Calculated properties

[PBEsol+DMFT] Co-Zn compound CoZn [#123]: electronic heat capacity coefficient γ = 19.842 mJ/(mol K²)
[r²SCAN] Fe4Ni5 [I4/mmm]: energy above hull = 30 meV/atom, cohesive energy = 4.74 eV/atom, states at Fermi level = 0.98 per eV per atom, unenhanced Sommerfeld coefficient = 20.88 mJ/(mol K²), density = 8.53 g/cm³
[r2SCAN+U] MnCoTeO6 [#102]: isochoric heat capacity (50 K) = 12.6 J/(mol K), isochoric heat capacity (100 K) = 52.2 J/(mol K), isochoric heat capacity (200 K) = 122.4 J/(mol K), isochoric heat capacity (298 K) = 162.9 J/(mol K), isochoric heat capacity (600 K) = 205.2 J/(mol K), isochoric heat capacity (1000 K) = 216.9 J/(mol K)
[r²SCAN] Ti-Fe-Co-Al compound TiFeCoAl [#216]: isochoric heat capacity (50 K) = 5.6 J/(mol K), isochoric heat capacity (100 K) = 33.2 J/(mol K), isochoric heat capacity (200 K) = 72.0 J/(mol K), isochoric heat capacity (298 K) = 85.6 J/(mol K), isochoric heat capacity (600 K) = 96.0 J/(mol K), isochoric heat capacity (1000 K) = 98.4 J/(mol K)
[r²SCAN] gamma′-Co3Ta: energy above hull = 28 meV/atom, states at Fermi level = 0.67 per eV per atom, unenhanced Sommerfeld coefficient = 6.32 mJ/(mol K²), density = 12.54 g/cm³, formation energy with spin-orbit coupling = -0.082 eV/atom; vs experiment: density 12.25 g/cm³ (α, Cu3Au type, X-ray density, metastable phase, X-ray diffraction)
[PBEsol+DMFT] yttrium nickel germanide YNiGe2 [#63], +1% biaxial strain in the (010) plane: electronic heat capacity coefficient γ = 4.292 mJ/(mol K²)
[PBEsol+DMFT] V2MoTe6 [C2/m], -0.75% uniaxial strain along [100]: electronic heat capacity coefficient γ = 7.074 mJ/(mol K²)
[a learned potential, quasi-harmonic to first order, at constant pressure, without any electrons' part, on a structure that the potential relaxed and DFT didn't] Pt-Cu-Sn compound Pt4Cu3Sn [#166]: heat capacity at constant pressure at 300 K by a learned potential = 196.8 J/(mol K)
[r²SCAN] Cr-Fe compound CrFe7 [#225]: energy above hull = 160 meV/atom, cohesive energy = 4.36 eV/atom, states at Fermi level = 0.78 per eV per atom, unenhanced Sommerfeld coefficient = 14.64 mJ/(mol K²), density = 7.56 g/cm³
[r²SCAN] RhBaPF [#129]: energy above hull = 9 meV/atom, cohesive energy = 5.18 eV/atom, states at Fermi level = 0.30 per eV per atom, unenhanced Sommerfeld coefficient = 2.88 mJ/(mol K²), density = 6.14 g/cm³
[r²SCAN] strontium silver tin germanide SrAg2SnGe [#107]: energy above hull = 10 meV/atom, cohesive energy = 3.30 eV/atom, states at Fermi level = 0.30 per eV per atom, unenhanced Sommerfeld coefficient = 3.55 mJ/(mol K²), density = 6.98 g/cm³, formation energy with spin-orbit coupling = -0.362 eV/atom
[PET-OMAD-S (machine-learned potential)] Lu-Al compound LuAl [#221]: mean linear thermal expansion coefficient at 300 K = 13.17 10⁻⁶/K, mean Grüneisen parameter at 300 K = 1.559, heat capacity at constant pressure at 300 K = 47.88 J/(mol K), entropy at 298.15 K = 74.66 J/(mol K)